Simulation summary

When Mg4Cu3Ag (space group P4/mmm) is calculated with DFT (r2SCAN), the L* (CIELAB colour) is 92, the CIELAB a* (+ red, − green) is -4, the b* coordinate in CIELAB colour space is -1 and the chroma C* is 4. When Al2ZnW (space group #119) is calculated with BEEF-vdW, the bulk modulus B0 is 147 GPa. We ran r2SCAN+rVV10 shifted to the HSE06 gap on C4H8Cl3GaO (space group P21/m) and found that its refractive index in the long-wavelength limit is 1.62, its electronic contribution to the dielectric constant is 2.63, its n at 589 nm is 1.64, its Δn (long-wavelength limit) is 0.057, its 589 nm birefringence is 0.061 and its Abbe number (νd) is 55. When AuVZr (space group #129) (at p = 2.5 GPa) is calculated with DFT-PBEsol, the wavenumber of the lowest-lying optical phonon at the Brillouin zone centre (negative if imaginary) is 69.14 cm⁻¹.